## Ta$_{3}$WN$_{4}$ [#187]
PET-OMat-S (machine-learned potential) results
Hill-averaged shear modulus G$_{H}$: 203.4 GPa
Young's modulus E in the Hill approximation: 509.4 GPa
C11: 629.3 GPa
C12: 192.4 GPa
C13: 185.3 GPa
C33: 704.9 GPa

## RhPd$_{3}$Cu$_{2}$ [#123]
DFT-r2SCAN results
saturation magnetic polarisation J$_{s}$: 0.25 T
spin polarization at the Fermi level: -33 %

## SbP$_{3}$O$_{4}$F$_{4}$ [#1]
rVV10 results
orientationally averaged effective hole mass (harmonic average): 1.971 m0
Hill-averaged shear modulus G$_{H}$: 7.54 GPa
Young's modulus E in the Hill approximation: 19.67 GPa
polycrystalline Poisson's ratio ν (Hill average): 0.305

## La6Bi2As3Te [C2/m]
r2SCAN+rVV10 results
La 5d projected DOS at the Fermi level (states/eV per La atom): 0.35
La 4f projected DOS at the Fermi level (states/eV per La atom): 0.044
Bi 6s projected DOS at the Fermi level (states/eV per Bi atom): 0.001
Bi 6p projected DOS at the Fermi level (states/eV per Bi atom): 0.081
As 4s projected DOS at the Fermi level (states/eV per As atom): 0.001
As 4p projected DOS at the Fermi level (states/eV per As atom): 0.047

## NiAs-type PtSn [#194], +2.25% (11$\bar{2}$0) biaxial strain, out-of-plane dimension fixed
BLYP results
N(E) within ~0.2 eV of E$_{F}$: 0.431 states/eV per atom
mean carrier speed at the Fermi energy: 8.499 10⁵ m/s

## Y3ScO6 [R-3], (10-11) surface, ending in half a plane of Y over O and O, from the bulk band edges
DFT-r2SCAN results
surface electron affinity χ: 0.3 eV

## T′-La2CuO4 [I4/mmm], neutral La vacancy, La-rich
DFT-r2SCAN results
energy of formation with atoms fixed at their unrelaxed positions: 14.80 eV

## TiNiP [#187]
DFT-PBEsol results
lowest zone-centre optic mode frequency (negative when imaginary): 128.6 1/cm

## Ag$_{3}$FeBr$_{2}$F$_{6}$ [#5]
r2SCAN+U results
formation energy: -1.4 eV per atom

## alpha-bismuth selenide, Se self-interstitial (Se$_\text{i}$)
r2SCAN+rVV10 with HSE06 band edges results
E(+2/0) - E$_{VBM}$: 0.20 eV
E$_{CBM}$ - E(+2/0): 0.62 eV

## V$_{6}$IrNi [#200]
DFT-r2SCAN results
electron-phonon mass enhancement parameter λ: 0.524
electronic MFP λ$_{e}$ (T = 300 K): 2.694 nm

## VBO3 [P21/m]
r2SCAN+U results
formation energy: -2.6 eV per atom

## Sc$_{3}$Fe$_{2}$Si$_{4}$ [#12]
DFT-r2SCAN results
D(E$_{F}$): 0.41 per eV per atom

## Pa-3 ZnSe2(100) on P42/mnm NiF2(110)
r2SCAN+rVV10 results
separation work: 0.66 J/m2
minimum atom–atom distance between film and substrate: 2.21 Å
interfacial dipole: -1.26 eV

## Sc$_{2}$IrPt$_{3}$Sn$_{4}$ [#115]
DFT-r2SCAN results
400–700 nm absorption cross section per volume of a sphere in water in the small-particle limit: 16 μm²/μm³
700–1350 nm absorption cross section per volume of a sphere in water in the small-particle limit: 4.7 μm²/μm³

## (10$\bar{1}$1) Mg$_{3}$InP$_{3}$ surface [#160]
DFT-r2SCAN results
specific surface energy: 0.7 J/m2

## molybdenum ditelluride (MoTe$_{2}$) [#187], temperature: 300 K
r2SCAN+rVV10 results
phonon frequency below which 50% of the heat is carried: 50 1/cm
phonon frequency below which 90% of the heat is carried: 90 1/cm

## ordered MgZr$_{0.5}$Ti$_{0.5}$ [#99]
DFT-r2SCAN results
D(E$_{F}$): 0.54 per eV per atom

## SrCo$_{2}$Zn$_{9}$ [#141]
DFT-r2SCAN results
magnitude of C$_{Q}$(Co): 64.4 MHz
position of the highest-frequency peak in the cobalt NQR spectrum: 13.0 MHz

## Sc$_{3}$Zr$_{3}$MnTe$_{2}$ [#189]
DFT-r2SCAN results
scandium electric field gradient (V$_{zz}$): 1.43 ×10²¹ V/m²
electric field gradient asymmetry η at the scandium nucleus: 0.81
magnitude of C$_{Q}$(Sc): 7.62 MHz
position of the highest-frequency peak in the scandium NQR spectrum: 1.52 MHz
zirconium electric field gradient (V$_{zz}$): -7.28 ×10²¹ V/m²
electric field gradient asymmetry η at the zirconium nucleus: 0.44

## glassy Zr$_{0.7}$Y$_{0.22}$La$_{0.08}$O$_{1.85}$
r2SCAN with HSE06's shift results
remark: a learned potential made the glass
calculated Tauc gap: 5.167 eV
refractive index at 633 nm: 2.120

## V$_{2}$Ru$_{3}$Si$_{2}$ [#160]
DFT-r2SCAN results
minimum vanadium–ruthenium bond distance d$_{min}$: 2.39 Å
minimum ruthenium–silicon bond distance d$_{min}$: 2.43 Å

## CuSnP2 [I-42d]
DFT-r2SCAN results
remark: without LO-TO splitting
highest phonon wavenumber at q = 0 (without LO–TO splitting): 326 1/cm

## SrCaF4 [R-3m], Ca vacancy
r2SCAN with HSE06 band edges results
remark: further charges may be stable
ZPL position for electron capture by a center of charge -1: 5.50 eV
Franck–Condon shift for electron capture at charge -1: 2.81 eV
mean phonon energy E$_{ph}$ for capture of an electron by the -1 charge state: 48 meV
lower bound on the Huang–Rhys factor S for electron capture in charge state -1: 58.1
classical activation energy for non-radiative electron capture by a centre of charge -1: 0.65 eV
peak emission energy E$_{em}$ for electron capture at charge -1 (if radiative): 2.70 eV